r²SCAN gives CaNi5 [P6/mmm, hexagonal] a cell volume V (Z = 1) of 80.28 Å³ and a volume per atom of 13.38 Å³.
rVV10 gives SrPbCu2O2Se2 [P3m1] a volume of the conventional unit cell of 163.9 Å³, a number of formula units Z of 1 and a volume per atom of 20.49 Å³.
r²SCAN predicts that BaMg2BiSb [Pnma, orthorhombic] has a unit-cell volume (20 atoms) of 653.2 Å³ and a volume per atom of 32.66 Å³.
r²SCAN predicts that TiVSi4 [P4/mmm, tetragonal] has a volume of the conventional unit cell of 79.80 Å³, a number of formula units Z of 1 and a volume per atom of 13.30 Å³.
PBEsol gives LaCN2I [P2_1/m, monoclinic] a volume of the conventional unit cell (10 atoms) of 179.4 Å³.
PBEsol gives In2Ga3As3Bi2 [R3m, rhombohedral] a conventional cell volume (hexagonal axes) of 851.7 Å³, a number of formula units Z of 3 and a volume per atom of 28.39 Å³.
r²SCAN predicts that LiPd2Sb2 [P-6m2, hexagonal] has a cell volume (Z = 1) of 91.65 Å³.
PBEsol predicts that InAlSb2 [Ima2, orthorhombic] has a unit cell volume of 1019 Å³ and a number of atoms in the cell of 32.